DFT results

With HSE06 with spin–orbit coupling, we obtain for the GaSb0.3125As0.6875/AlSb0.3125As0.6875 heterojunction, coherently strained to (001)-oriented AlSb0.3125As0.6875 a CBO (AlSb0.3125As0.6875 − GaSb0.3125As0.6875) of 0.364 eV, a VBO (GaSb0.3125As0.6875 − AlSb0.3125As0.6875) of 0.473 eV, a theoretical band gap Eg of GaSb0.3125As0.6875 of 0.762 eV and a theoretical band gap Eg of AlSb0.3125As0.6875 of 1.599 eV.
Calculations on tetragonal Ag2Fr3F6 [I4/mmm, no. 139] with r²SCAN yield a maximum spin moment within an atomic sphere of 0.14 Bohr magnetons.
Calculations on trigonal Be2CeLiH8 [P-3, no. 147] with HSE06 yield a theoretical band gap of 3.39 eV.
Calculations on rhombohedral Cm6TeO12 [R-3, no. 148] with r²SCAN yield a Cm 6d orbital occupancy per atom of 1.2, a centroid of the occupied Cm 6d PDOS (VBM set to zero) of -3.56 eV, a Cm 5f orbital occupancy per atom of 7.1, a centroid of the occupied Cm 5f PDOS (VBM set to zero) of -1.24 eV, a 5s orbital population per Te atom (occupied states) of 0.8 and a centroid of the occupied Te 5s PDOS (E_VBM = 0) of -10.45 eV.
Calculations on RaCoO3 [P63/mmc] with r2SCAN+U shifted to the HSE06 gap yield a static refractive index n(0) of 2.30, a high-frequency dielectric constant of 5.27, a refractive index at 589 nm of 2.43, a zero-frequency electronic birefringence Δn(0) of 0.275, a birefringence value (Δn) at λ = 589 nm of 0.348 and a Vd of 11.
With r2SCAN+rVV10, we obtain for triclinic C14H10N2O [P-1, no. 2] a 2p orbital population per N atom (occupied states) of 3.7 and a centroid of the occupied N 2p PDOS (E_VBM = 0) of -4.69 eV.
With r2SCAN+rVV10, we obtain for orthorhombic Bi8ZnBa4 [Pmm2, no. 25] a closest Zn–Bi contact distance of 2.71 Å, a first-neighbor distance r(Bi–Bi) of 3.15 Å and a closest Ba–Bi contact distance of 3.54 Å.
Calculations on orthorhombic Ir2Ni4NbTa [Amm2, no. 38] with r²SCAN yield a L* (CIELAB colour) of 82, a color coordinate a* of -1, a b* of 1 and a CIE 1976 a,b chroma of 1.
With HSE06, we obtain for triclinic CsCoSe2O8 [P-1, no. 2] a size of the largest magnetic moment inside any cobalt atomic sphere of 3.15 Bohr magnetons and a size of the largest magnetic moment inside any oxygen atomic sphere of 0.10 Bohr magnetons.
Calculations on tetragonal Sn2Cu2Sr [I4/mmm, no. 139] with r²SCAN yield a ρ × λ (worst axis) of 15.9 ×10⁻¹⁶ Ω m².
Calculations on rhombohedral MnCaSr3O6 [R-3c, no. 167] with r2SCAN+U yield an average partial charge on strontium by Bader partitioning of 1.58 e, an average partial charge on calcium by Bader partitioning of 1.50 e, an average partial charge on manganese by Bader partitioning of 1.92 e and an average partial charge on oxygen by Bader partitioning of -1.36 e.
Calculations on 2H-InAgO2 with r²SCAN yield a 4d orbital population per Ag atom (occupied states) of 9.7, a centroid of the occupied Ag 4d PDOS (E_VBM = 0) of -2.72 eV, a 5s orbital population per In atom (occupied states) of 0.5, a centroid of the occupied In 5s PDOS (E_VBM = 0) of -5.51 eV, a 5p orbital population per In atom (occupied states) of 0.7 and a centroid of the occupied In 5p PDOS (E_VBM = 0) of -3.78 eV.
With r2SCAN+rVV10, we obtain for the (100) face of orthorhombic ThNaSb2 [Pbcm, no. 57] a specific surface energy of 0.71 J/m².
Calculations on BaY2MnS5 [I4/mcm] (at 300 K) with r²SCAN yield a lattice thermal conductivity along the a axis within a single 100 nm grain of 1.0 W/mK, an intragranular κ_lat along the b axis (grain size 100 nm) of 1.0 W/mK and a lattice contribution to the thermal conductivity along c within one grain of size 100 nm of 0.96 W/mK.
With rVV10, we obtain for trigonal TlSiS3 [P-31m, no. 162] ((0001) biaxial strain, ε∥ = +1.5%, ε⊥ = 0) a lowest zone-centre optic mode frequency (negative when imaginary) of 23.74 cm⁻¹.
With r2SCAN+rVV10, we obtain for SrPb3I2Br6 [C2/m] a mean atomic volume of 38.6 Å³ per atom.